Computed values

r2SCAN+rVV10 predicts that C20H28CuN10O8 [P-1] has an avg. Bader charge (Cu) of 1.18 e, an avg. Bader charge (C) of 0.54 e, an avg. Bader charge (O) of -0.73 e, an avg. Bader charge (N) of -0.88 e and an avg. Bader charge (H) of 0.10 e.
r²SCAN gives PtMgSc2 [P4/mmm] an avg. Bader charge (Sc) of 1.40 e and an avg. Bader charge (Pt) of -2.57 e.